First-principles data

Ag$_2$InGaSe$_2$Te$_2$ in C2, no. 5, (001) in-plane biaxial strain of +2% / HSE06 / lowest zone-centre optic mode frequency (negative when imaginary): 24.53 1/cm
LaCuO$_3$ in Pm$\bar{3}$m, no. 221 / HSE06 / maximum on-site magnetic moment: 0.98 μ_B / magnetisation μ$_{0M}$: 0.00 T
VSiO(PO$_4$)$_2$ in P4/ncc, no. 130 / HSE06 / computed bandgap: 4.3 eV
Cu2ZnO4 in I41/a / r2SCAN / dE_g/dP: -3.1 meV/GPa / computed dE_g/d ln V: 0.45 eV / computed dE_g^dir/d ln V: 0.33 eV / modulus of hydrostatic compression: 147 GPa